DFT results

| crystal | space group | theory | remark | ΔH<sub>f</sub> [eV atom⁻¹] |
|---|---|---|---|---|
| rock-salt NpSb | - | SevenNet-0 (machine-learned potential) | - | -0.19 |
| monoclinic PuCeSr<sub>2</sub>O<sub>6</sub> | P2<sub>1</sub>/c | DFT-r2SCAN | - | -3.39 |
| orthorhombic Mo<sub>2</sub>Tm<sub>2</sub>O<sub>7</sub> | Cmc2<sub>1</sub> | r2SCAN+U | - | -2.81 |
| triclinic Al<sub>15</sub>GaCu<sub>4</sub>La<sub>5</sub> | P1 | DFT-r2SCAN | - | -0.52 |
| monoclinic CuLa<sub>3</sub>Ge | C2/m | DFT-r2SCAN | - | -0.45 |
| tetragonal ZnCo<sub>2</sub>Y<sub>2</sub> | P4/mbm | DFT-r2SCAN | - | -0.10 |
| monoclinic CdSnPb<sub>2</sub>Se<sub>4</sub> | Pm | DFT-PBEsol | - | -0.39 |
| A15 PbV<sub>3</sub> | Pm-3n | PET-OMat-S (machine-learned potential) | - | 0.22 |
| tetragonal Ga<sub>2</sub>ZrGe | I4/mmm | DFT-PBEsol | - | -0.49 |
| Zr2VNi4As4 | Pm | DFT-r2SCAN | - | -0.73 |
| tetragonal Mn<sub>2</sub>ErBaO<sub>5</sub> | P4/nmm | r2SCAN+U | - | -2.85 |
| BaCu2Sn | P63/mmc | DFT-r2SCAN | - | -0.28 |
| orthorhombic ThRa<sub>2</sub>S<sub>4</sub> | Pbam | r2SCAN+rVV10 | - | -2.33 |
| trigonal Zn<sub>2</sub>CdPbSe<sub>4</sub> | P3m1 | DFT-HSE06 | - | -0.67 |
| trigonal RhHgCsCl<sub>6</sub> | P312 | r2SCAN+rVV10 | - | -1.21 |
| PtSb2Te5 | P-3m1 | r2SCAN+rVV10 | - | -0.21 |
| monoclinic Pb<sub>2</sub>GeS<sub>4</sub> | P2<sub>1</sub>/c | DFT-r2SCAN | - | -0.59 |
| Zr3Ir2CuZnAl2 | Amm2 | DFT-r2SCAN | - | -0.77 |
| Mg4ZnCd3S8 | P1 | DFT-r2SCAN | - | -1.24 |
| orthorhombic In<sub>2</sub>Cd<sub>2</sub>Zn<sub>3</sub>S<sub>8</sub> | F222 | PBEsol+D3 | doubtful: it includes the strain energy of another functional's geometry | -0.72 |
| orthorhombic ZnNi<sub>5</sub> | Cmmm | DFT-r2SCAN | - | -0.07 |
| tetragonal CrZrP | P4/nmm | DFT-r2SCAN | - | -1.00 |
| monoclinic AgAuS<sub>4</sub> | P2/c | DFT-HSE06 | - | -0.02 |
| PdNiSi2 | P4mm | revTPSS | doubtful: it includes the strain energy of another functional's geometry | -0.53 |
| tetragonal MnLiP | P4/nmm | DFT-r2SCAN | - | -0.77 |
| orthorhombic VS<sub>2</sub> | Fmm2 | r2SCAN+rVV10 | - | -1.05 |
| tetragonal Bi<sub>4</sub>Ba<sub>8</sub>O<sub>3</sub> | I4/mmm | r2SCAN+rVV10 | - | -1.79 |
| orthorhombic CdFr<sub>2</sub>S<sub>2</sub> | Ibam | r2SCAN+rVV10 | - | -1.17 |
| triclinic C<sub>9</sub>H<sub>13</sub>NO<sub>5</sub> | P-1 | r2SCAN+rVV10 | - | -0.36 |
| cubic CrSc<sub>3</sub>N | Pm-3m | PET-OMat-S (machine-learned potential) | not the ground state | -0.57 |
| monoclinic PtHf<sub>6</sub>C<sub>4</sub> | C2/m | r2SCAN+rVV10 | - | -0.76 |
| TlNpSbO6 | Imma | r2SCAN+U | - | -2.08 |